[G₀W₀@r2SCAN] hexagonal LiSrAg₂ in #194: inelastic lifetime τ of 2 eV electrons in the G0W0 approximation = 3.5 fs, single-shot GW inelastic MFP of excited electrons at 2 eV = 1.7 nm, single-shot GW inelastic MFP of excited electrons at 5 eV = 0.48 nm, G0W0 hole lifetime at 2 eV = 4.1 fs, inelastic scattering length of holes at 2 eV in the G0W0 approximation = 2.8 nm
[G₀W₀@r2SCAN] Zr3GeN2 in P63/mmc: inelastic lifetime τ of 2 eV electrons in the G0W0 approximation = 7.5 fs, single-shot GW inelastic MFP of excited electrons at 2 eV = 3.5 nm, single-shot GW inelastic MFP of excited electrons at 5 eV = 0.6 nm, G0W0 hole lifetime at 2 eV = 6.8 fs, inelastic scattering length of holes at 2 eV in the G0W0 approximation = 3.7 nm
[G₀W₀@r2SCAN] hexagonal SiB₂ in #191: inelastic lifetime τ of 2 eV electrons in the G0W0 approximation = 22.3 fs, single-shot GW inelastic MFP of excited electrons at 2 eV = 25.0 nm, single-shot GW inelastic MFP of excited electrons at 5 eV = 4.5 nm, G0W0 hole lifetime at 2 eV = 18.3 fs, inelastic scattering length of holes at 2 eV in the G0W0 approximation = 27.0 nm
[G₀W₀@r2SCAN] tetragonal Ca₄Zn₂N in #141: inelastic lifetime τ of 2 eV electrons in the G0W0 approximation = 5.0 fs, single-shot GW inelastic MFP of excited electrons at 2 eV = 1.0 nm, single-shot GW inelastic MFP of excited electrons at 5 eV = 0.2 nm, G0W0 hole lifetime at 2 eV = 5.9 fs, inelastic scattering length of holes at 2 eV in the G0W0 approximation = 1.5 nm